PET-OMat-S (machine-learned potential) run on NaAgHgGeSSe3 (space group P1), +2% biaxial strain in the (010) plane, other dimensions held (remark: without LO-TO splitting) finished: maximum zone-center phonon frequency (no LO-TO splitting) = 326 cm-1
r²SCAN+rVV10 run on 3R-molybdenum diselenide, T = 300 K finished: median MFP of heat-carrying phonons = 120 nm, median phonon group velocity (heat-carrying modes) = 3.0 km s⁻¹, median heat-carrier lifetime = 31 ps
r²SCAN run on ZnSnTeO6 (space group P321), at 600 K finished: wavenumber below which modes carry 50% of the heat in a polycrystal with 100 nm grains = 65 cm-1, wavenumber below which modes carry 90% of the heat in a polycrystal with 100 nm grains = 222 cm-1
r²SCAN+rVV10 run on C6H12FeN8O8 (space group P-1) finished: energy above the hull (EAH) = 387 meV atom⁻¹, cohesive energy per atom = 4.37 eV atom⁻¹, ρ = 1.93 g cm⁻³
Boltzmann equation in r²SCAN+rVV10 run on In2AsP (space group I-42d) finished: ratio of coherence conductivity κc to total lattice thermal conductivity κL at 300 K (BTE with the r2SCAN functional) = 0.67 %, lattice thermal conductivity anisotropy ratio κ_max/κ_min at 300 K (BTE, r2SCAN) = 1.05, κ_lat along the lowest-conductivity axis (T = 300 K, BTE, r²SCAN) = 33.79 W m⁻¹ K⁻¹, average relative linewidth ⟨Γ/ω⟩ at 300 K from the r2SCAN phonon Boltzmann equation = 0.79 %, BTE-calculated mean phonon thermal conductivity κph at 300 K using the r²SCAN functional = 34.97 W m⁻¹ K⁻¹
r²SCAN run on Ba5AlRh2O11 (space group Pnma) finished: per-atom electron population of the occupied O(2p) states = 5.1, DOS-weighted average of E − E_VBM over occupied O 2p states = -2.82 eV
r²SCAN+SOC run on NaInSiS4 (space group Cmcm) finished: energy separation of the spin-split valence bands = 0.00 meV, spin-splitting coefficient αVB = 0.00 eV Å, conduction band spin-splitting energy = 0.00 meV, spin-splitting coefficient αCB = 0.00 eV Å
LC-ωPBE run on C6H8Al2O4 (space group P-1), at 3 GPa finished: calculated band gap Eg = 8.87 eV